* triclinic SrCuAgSiSSe₃ [P1], keeping the SrCuAgGeSSe₃ lattice: MACE-MPA-0 (machine-learned potential) lowest optical phonon at the zone centre (negative if imaginary) 23.99 cm⁻¹
* Nd2MgSnO6 [P21/c]: DFT-r2SCAN vibrational free energy (50 K) 61 meV/atom, vibrational free energy (100 K) 60 meV/atom, vibrational free energy (200 K) 50 meV/atom, vibrational free energy (298 K) 33 meV/atom, vibrational free energy (600 K) -57 meV/atom, vibrational free energy (1000 K) -232 meV/atom